DFT results

Calculations on defect chalcopyrite MnGa2Se4 (uniaxially strained by -0.5% along [001]) with HSE06 yield an avg. transverse strain ε_T of 0.201 %.
With r2SCAN, we obtain for WCo2Ni (space group P4/mmm) (-1.2% uniaxial strain along [001]) an avg. transverse strain ε_T of 0.444 %.
Calculations on TiPt8 (space group No. 139) (uniaxially strained by -3% along [110]) with r2SCAN yield an avg. transverse strain ε_T of 1.235 %.